Crystal	Space group	Functional	Result
C20H18N2O8	P-1	r2SCAN+rVV10	V<sub>zz</sub>(N) 2.15 ×10²¹ V/m²; η<sub>Q</sub>(N) 0.71; unsigned quadrupole coupling constant (QCC) of N 1.06 MHz; N NQR frequency ν<sub>NQR</sub> (highest line) 0.983 MHz
SrRu2Zn2C	P4/mmm	r2SCAN	V<sub>zz</sub>(Sr) -5.49 ×10²¹ V/m²; η<sub>Q</sub>(Sr) 0.00; unsigned quadrupole coupling constant (QCC) of Sr 40.5 MHz; Sr NQR frequency ν<sub>NQR</sub> (highest line) 6.75 MHz; V<sub>zz</sub>(Ru) 11.2 ×10²¹ V/m²; η<sub>Q</sub>(Ru) 0.22
Zn<sub>2</sub>PtBaGe	I4mm	r2SCAN	V<sub>zz</sub>(Ba) 6.23 ×10²¹ V/m²; η<sub>Q</sub>(Ba) 0.00; unsigned quadrupole coupling constant (QCC) of Ba 35.5 MHz; Ba NQR frequency ν<sub>NQR</sub> (highest line) 17.8 MHz; V<sub>zz</sub>(Zn) -1.62 ×10²¹ V/m²; η<sub>Q</sub>(Zn) 0.92
SnLiRbSb<sub>2</sub>	I-4m2	r2SCAN+rVV10	V<sub>zz</sub>(Rb) -0.20 ×10²¹ V/m²; η<sub>Q</sub>(Rb) 0.00; unsigned quadrupole coupling constant (QCC) of Rb 0.652 MHz; Rb NQR frequency ν<sub>NQR</sub> (highest line) 0.326 MHz; V<sub>zz</sub>(Li) -0.09 ×10²¹ V/m²; η<sub>Q</sub>(Li) 0.00
GaCaB<sub>3</sub>O<sub>7</sub>	Cmme	r2SCAN	V<sub>zz</sub>(Ca) -2.96 ×10²¹ V/m²; η<sub>Q</sub>(Ca) 0.95; unsigned quadrupole coupling constant (QCC) of Ca 2.92 MHz; Ca NQR frequency ν<sub>NQR</sub> (highest line) 0.565 MHz; V<sub>zz</sub>(Ga) -9.35 ×10²¹ V/m²; η<sub>Q</sub>(Ga) 0.72
PuCoTlS<sub>3</sub>	P2<sub>1</sub>/m	r2SCAN	V<sub>zz</sub>(Tl) -4.23 ×10²¹ V/m²; η<sub>Q</sub>(Tl) 0.80; V<sub>zz</sub>(Co) -5.60 ×10²¹ V/m²; η<sub>Q</sub>(Co) 0.65; unsigned quadrupole coupling constant (QCC) of Co 56.9 MHz; Co NQR frequency ν<sub>NQR</sub> (highest line) 11.7 MHz
AlAgBa	P2<sub>1</sub>/c	r2SCAN	V<sub>zz</sub>(Ba) -2.77 ×10²¹ V/m²; η<sub>Q</sub>(Ba) 0.92; unsigned quadrupole coupling constant (QCC) of Ba 15.8 MHz; Ba NQR frequency ν<sub>NQR</sub> (highest line) 8.97 MHz; V<sub>zz</sub>(Ag) 16.2 ×10²¹ V/m²; η<sub>Q</sub>(Ag) 0.09
ZnCdK<sub>2</sub>Cl<sub>6</sub>	R-3	r2SCAN+rVV10	V<sub>zz</sub>(Zn) 0.37 ×10²¹ V/m²; η<sub>Q</sub>(Zn) 0.00; unsigned quadrupole coupling constant (QCC) of Zn 1.09 MHz; Zn NQR frequency ν<sub>NQR</sub> (highest line) 0.326 MHz; V<sub>zz</sub>(Cl) 12.1 ×10²¹ V/m²; η<sub>Q</sub>(Cl) 0.03
CaCo<sub>3</sub>P<sub>4</sub>O<sub>14</sub>	P2<sub>1</sub>/c	r2SCAN+U	V<sub>zz</sub>(Ca) -2.26 ×10²¹ V/m²; η<sub>Q</sub>(Ca) 0.50; unsigned quadrupole coupling constant (QCC) of Ca 2.23 MHz; Ca NQR frequency ν<sub>NQR</sub> (highest line) 0.465 MHz
ZnMgAgF<sub>6</sub>	C2/c	r2SCAN	V<sub>zz</sub>(Ag) -22.0 ×10²¹ V/m²; η<sub>Q</sub>(Ag) 0.24; V<sub>zz</sub>(Mg) 0.90 ×10²¹ V/m²; η<sub>Q</sub>(Mg) 0.21; unsigned quadrupole coupling constant (QCC) of Mg 4.31 MHz; Mg NQR frequency ν<sub>NQR</sub> (highest line) 1.28 MHz
Ba2Hf3Se8	C2/m	r2SCAN+rVV10	V<sub>zz</sub>(Ba) -10.5 ×10²¹ V/m²; η<sub>Q</sub>(Ba) 0.09; unsigned quadrupole coupling constant (QCC) of Ba 59.9 MHz; Ba NQR frequency ν<sub>NQR</sub> (highest line) 30.0 MHz
Ga<sub>4</sub>NiHf	Cmcm	r2SCAN	V<sub>zz</sub>(Hf) 15.5 ×10²¹ V/m²; η<sub>Q</sub>(Hf) 0.80; unsigned quadrupole coupling constant (QCC) of Hf 1263 MHz; Hf NQR frequency ν<sub>NQR</sub> (highest line) 252 MHz; V<sub>zz</sub>(Ni) -1.65 ×10²¹ V/m²; η<sub>Q</sub>(Ni) 0.14
C<sub>10</sub>H<sub>13</sub>ClN<sub>2</sub>O<sub>4</sub>	P2<sub>1</sub>	r2SCAN+rVV10	V<sub>zz</sub>(Cl) 1.67 ×10²¹ V/m²; η<sub>Q</sub>(Cl) 0.96; unsigned quadrupole coupling constant (QCC) of Cl 3.30 MHz; Cl NQR frequency ν<sub>NQR</sub> (highest line) 1.89 MHz
KCsGeSe<sub>2</sub>S	C2/m	r2SCAN+rVV10	V<sub>zz</sub>(S) 16.6 ×10²¹ V/m²; η<sub>Q</sub>(S) 0.13; unsigned quadrupole coupling constant (QCC) of S 27.9 MHz; S NQR frequency ν<sub>NQR</sub> (highest line) 14.0 MHz
RhNi<sub>8</sub>Te<sub>8</sub>	Fm-3m	r2SCAN	V<sub>zz</sub>(Ni) -4.44 ×10²¹ V/m²; η<sub>Q</sub>(Ni) 0.00; unsigned quadrupole coupling constant (QCC) of Ni 17.4 MHz; Ni NQR frequency ν<sub>NQR</sub> (highest line) 8.70 MHz; V<sub>zz</sub>(Rh) 0.00 ×10²¹ V/m²
SnAu<sub>2</sub>RhBa<sub>8</sub>	P2/m	r2SCAN	V<sub>zz</sub>(Rh) -2.56 ×10²¹ V/m²; V<sub>zz</sub>(Sn) 14.2 ×10²¹ V/m²; η<sub>Q</sub>(Sn) 0.72
Pb2CuCl6	P21/c	r2SCAN+U+rVV10	V<sub>zz</sub>(Pb) -5.86 ×10²¹ V/m²; η<sub>Q</sub>(Pb) 0.93; V<sub>zz</sub>(Cu) -15.6 ×10²¹ V/m²; η<sub>Q</sub>(Cu) 0.09; unsigned quadrupole coupling constant (QCC) of Cu 83.1 MHz; Cu NQR frequency ν<sub>NQR</sub> (highest line) 41.6 MHz
NiLa<sub>3</sub>Si<sub>3</sub>	Imm2	r2SCAN	V<sub>zz</sub>(Ni) 7.17 ×10²¹ V/m²; η<sub>Q</sub>(Ni) 0.48; unsigned quadrupole coupling constant (QCC) of Ni 28.1 MHz; Ni NQR frequency ν<sub>NQR</sub> (highest line) 14.6 MHz
CoPd3As2	Ibam	r2SCAN	V<sub>zz</sub>(Co) 0.76 ×10²¹ V/m²; η<sub>Q</sub>(Co) 0.06; unsigned quadrupole coupling constant (QCC) of Co 7.75 MHz; Co NQR frequency ν<sub>NQR</sub> (highest line) 1.66 MHz; V<sub>zz</sub>(As) -11.0 ×10²¹ V/m²; η<sub>Q</sub>(As) 0.45
ZrSrGe<sub>2</sub>O<sub>7</sub>	C2	r2SCAN	V<sub>zz</sub>(Sr) 11.5 ×10²¹ V/m²; η<sub>Q</sub>(Sr) 0.81; unsigned quadrupole coupling constant (QCC) of Sr 85.0 MHz; Sr NQR frequency ν<sub>NQR</sub> (highest line) 13.4 MHz; V<sub>zz</sub>(Zr) -6.94 ×10²¹ V/m²; η<sub>Q</sub>(Zr) 0.25
Sc6ZnP2S3	C2/m	r2SCAN	V<sub>zz</sub>(Zn) -5.50 ×10²¹ V/m²; η<sub>Q</sub>(Zn) 0.04; unsigned quadrupole coupling constant (QCC) of Zn 16.2 MHz; Zn NQR frequency ν<sub>NQR</sub> (highest line) 4.87 MHz; V<sub>zz</sub>(P) 0.39 ×10²¹ V/m²; η<sub>Q</sub>(P) 0.82
CuHfSn2S5	Cmc21	r2SCAN	V<sub>zz</sub>(Cu) -2.21 ×10²¹ V/m²; η<sub>Q</sub>(Cu) 0.47; unsigned quadrupole coupling constant (QCC) of Cu 11.7 MHz; Cu NQR frequency ν<sub>NQR</sub> (highest line) 6.08 MHz; V<sub>zz</sub>(Hf) 4.29 ×10²¹ V/m²; η<sub>Q</sub>(Hf) 0.12
CsYPuI6	P312	r2SCAN+U	V<sub>zz</sub>(Cs) -2.95 ×10²¹ V/m²; η<sub>Q</sub>(Cs) 0.00; unsigned quadrupole coupling constant (QCC) of Cs 0.245 MHz; Cs NQR frequency ν<sub>NQR</sub> (highest line) 0.052 MHz; V<sub>zz</sub>(Y) -1.15 ×10²¹ V/m²; η<sub>Q</sub>(Y) 0.00
ZrFeRbSe<sub>3</sub>	P2<sub>1</sub>/m	r2SCAN+rVV10	V<sub>zz</sub>(Rb) -3.53 ×10²¹ V/m²; η<sub>Q</sub>(Rb) 0.39; unsigned quadrupole coupling constant (QCC) of Rb 11.4 MHz; Rb NQR frequency ν<sub>NQR</sub> (highest line) 5.84 MHz; V<sub>zz</sub>(Fe) -8.33 ×10²¹ V/m²; η<sub>Q</sub>(Fe) 0.31
Sn<sub>3</sub>GeSe<sub>4</sub>	Pmn2<sub>1</sub>	r2SCAN+rVV10	V<sub>zz</sub>(Ge) -4.75 ×10²¹ V/m²; η<sub>Q</sub>(Ge) 0.91; unsigned quadrupole coupling constant (QCC) of Ge 22.5 MHz; Ge NQR frequency ν<sub>NQR</sub> (highest line) 3.49 MHz
C<sub>20</sub>H<sub>18</sub>S<sub>2</sub>	Cmc2<sub>1</sub>	r2SCAN+rVV10	V<sub>zz</sub>(S) -23.5 ×10²¹ V/m²; η<sub>Q</sub>(S) 0.77; unsigned quadrupole coupling constant (QCC) of S 39.4 MHz; S NQR frequency ν<sub>NQR</sub> (highest line) 21.5 MHz
C<sub>6</sub>H<sub>15</sub>F<sub>4</sub>NS	P-1	r2SCAN+rVV10	V<sub>zz</sub>(N) -5.93 ×10²¹ V/m²; η<sub>Q</sub>(N) 0.02; unsigned quadrupole coupling constant (QCC) of N 2.93 MHz; N NQR frequency ν<sub>NQR</sub> (highest line) 2.22 MHz; V<sub>zz</sub>(S) -13.4 ×10²¹ V/m²; η<sub>Q</sub>(S) 0.20
W<sub>2</sub>Y<sub>4</sub>Si<sub>3</sub>C<sub>3</sub>	C2/c	r2SCAN	V<sub>zz</sub>(W) 8.93 ×10²¹ V/m²; η<sub>Q</sub>(W) 0.82